orthorhombic BIn3P3Sb (Amm2) by PET-MAD-S 1.6 (machine-learned potential) => min. optical phonon freq. at Γ (imag. as negative) 54.89 cm^-1, average lattice thermal conductivity at 300 K 20.64 W/(m·K), direction-averaged lattice contribution to the thermal conductivity at 300 K with every element isotopically pure 20.77 W/(m·K)
49.3Al2O3–50.7ZrO2 glass (mol%) by r2SCAN+rVV10 (remark: a learned potential made the glass; this method failed its lab check; its conductivities tend to be low) => thermal conductivity at 100 K from Allen-Feldman theory 0.464 W/(m·K), thermal conductivity at 150 K from Allen-Feldman theory 0.711 W/(m·K), thermal conductivity at 200 K from Allen-Feldman theory 0.902 W/(m·K), thermal conductivity at 250 K from Allen-Feldman theory 1.04 W/(m·K), thermal conductivity at 400 K from Allen-Feldman theory 1.28 W/(m·K), thermal conductivity at 500 K from Allen-Feldman theory 1.36 W/(m·K)
BiCu3Se4 (Pmn21) by r2SCAN => ρλ figure of merit along the worst transport axis 34.0 ×10⁻¹⁶ Ω m²
tetragonal ordered AlP0.25As0.5Sb0.25 (P-42m), -1.2% [110] uniaxial strain by PET-OMat-S (machine-learned potential) => energy difference ΔE with respect to the unstrained lattice 1.131 meV per atom, uniaxial tensile stress (negative in compression) -1.211 GPa